We ran r2SCAN+rVV10 with HSE06 band edges on F on Te's site in CsAg5Te3 (P42/mnm) (site 4f at 0.4 0.4 0, in the growth that favours it most) (remark: further charges may be stable) and found that its formation energy (charge +1, Fermi level at VBM) is 1.40 eV and its formation energy (charge -1, Fermi level at VBM) is 2.37 eV.
When CoIr$_{4}$Ga$_{5}$ (P4/mmm, no. 123) is calculated with r2SCAN, the total magnetic moment per atom is 0.00 μB/atom.